{"compound": "KYCl4", "space_group": "P2/c", "method": "r²SCAN+rVV10", "K-site Vzz [×10²¹ V/m²]": -0.80, "η of the EFG at K": 0.89, "K quadrupolar coupling magnitude [MHz]": 1.17, "highest nuclear quadrupole resonance frequency of potassium [MHz]": 0.659, "Y-site Vzz [×10²¹ V/m²]": 4.56, "η of the EFG at Y": 0.79}
{"compound": "F6PbRb3", "space_group": "P21/c", "method": "DFT (r2SCAN)", "Pb-site Vzz [×10²¹ V/m²]": 3.39, "η of the EFG at Pb": 0.34}